First-principles data

1. Ta2Pd2AlIn (P-4m2): DFT-PBEsol lowest optical-branch frequency at the BZ center (negative for an imaginary mode) 107.6 cm⁻¹
2. Y4Hf3ZrP4 (yttrium hafnium zirconium phosphide) (C2/m): DFT-PBEsol lowest optical-branch frequency at the BZ center (negative for an imaginary mode) 34.07 cm⁻¹
3. CdHg4Se5 (cadmium mercury selenide) (I-4): DFT-r2SCAN lowest optical-branch frequency at the BZ center (negative for an imaginary mode) 21.00 cm⁻¹, average lattice thermal conductivity at 300 K 0.531 W/m·K, basal-plane (⊥ c) lattice thermal conductivity at T = 300 K 0.540 W/m·K, κ_L,c(300 K) 0.513 W/m·K, average κ_L at 300 K (isotopically pure) 0.532 W/m·K
4. In3GaAlSb5 (indium gallium aluminum antimonide) (R3m), sheared by +1.5% between the [0001] and [1-100] axes: PET-OMAD-S (machine-learned potential) lowest optical-branch frequency at the BZ center (negative for an imaginary mode) 27.09 cm⁻¹
5. 2H-CuAlO2 (P63/mmc), under 12 GPa: DFT-PBEsol lowest optical-branch frequency at the BZ center (negative for an imaginary mode) 64.81 cm⁻¹, average lattice thermal conductivity at 300 K 87.33 W/m·K, basal-plane (⊥ c) lattice thermal conductivity at T = 300 K 84.36 W/m·K, κ_L,c(300 K) 93.28 W/m·K, average κ_L at 300 K (isotopically pure) 88.84 W/m·K; vs experimental value: CuAlO2 (delafossite, R-3m) at ambient pressure: thermal conductivity = 3.5 W/(m K) (298 K, bulk material), thermal conductivity = 3.5 W/(m K) (298 K)
6. Heusler NbNi2Ga (Fm-3m): DFT-PBEsol lowest optical-branch frequency at the BZ center (negative for an imaginary mode) 125.7 cm⁻¹
7. NbIr4 (I4/m): DFT-r2SCAN lowest optical-branch frequency at the BZ center (negative for an imaginary mode) 105.9 cm⁻¹
8. In2Al3As5 (I-4m2), at 4 GPa: DFT-PBEsol lowest optical-branch frequency at the BZ center (negative for an imaginary mode) 43.43 cm⁻¹
9. Sn3SeTe2 (P-3m1), uniaxial strain ε = -0.5% along [0001]: PET-OMAD-S (machine-learned potential) lowest optical-branch frequency at the BZ center (negative for an imaginary mode) 29.06 cm⁻¹
10. BaBiS3 (barium bismuth sulfide) (P-1): MACE-MPA-0 (machine-learned potential) lowest optical-branch frequency at the BZ center (negative for an imaginary mode) -108.1 cm⁻¹
11. Pt2AgCu3Al2 (R3m): EAM (force field) lowest optical-branch frequency at the BZ center (negative for an imaginary mode) 43.75 cm⁻¹
12. TaHfMoS6 (tantalum hafnium molybdenum sulfide) (P3m1), in the TaTiMoS6 lattice: r2SCAN+D3(BJ) lowest optical-branch frequency at the BZ center (negative for an imaginary mode) 20.60 cm⁻¹